First-principles data

Crystal, Space group, Theory, Vibrational free energy (50 K) [meV/atom], Vibrational free energy (100 K) [meV/atom], Vibrational free energy (200 K) [meV/atom], Vibrational free energy (298 K) [meV/atom], Vibrational free energy (600 K) [meV/atom], Vibrational free energy (1000 K) [meV/atom]
Li2(N2H4)(BH4)2, P212121, r²SCAN+rVV10, 213, 212, 207, 199, 152, 54